{"compound": "KLi₃I₄", "space_group": "Pm3̄m, no. 221", "method": "DFT (PBEsol)", "density [g/cm3]": 3.763, "average nearest-neighbor distance ⟨dNN⟩ [angstrom]": 3.152, "lattice parameter a [angstrom]": 6.303, "average nearest-neighbor distance around K (CN = 6) [angstrom]": 3.152, "average nearest-neighbor distance around Li (CN = 6) [angstrom]": 3.152}
{"compound": "U₂OsC₂", "space_group": "I4/mmm, no. 139", "method": "PBEsol, quasi-harmonic to first order", "orientationally averaged linear TEC α at room temperature (GGA-PBEsol) [ppm/K]": 5.7, "DFT-PBEsol average linear TEC in the range 300–1000 K [ppm/K]": 6.6, "GGA-PBEsol mean Grüneisen coefficient at room temperature": 1.45}
{"compound": "Mn₂BiSb", "space_group": "P6̄m2, no. 187", "method": "DFT (r2SCAN)", "density [g/cm3]": 7.95, "signed distance to the hull of all other phases (positive above) [meV atom⁻¹]": 3, "atomisation energy per atom [eV per atom]": 2.96, "density of states at the Fermi level [per eV per atom]": 0.39}
{"compound": "AlCl₃", "space_group": "R3̄c, no. 167", "method": "HSE06@PBE", "calculated E_gap [eV]": 4.79}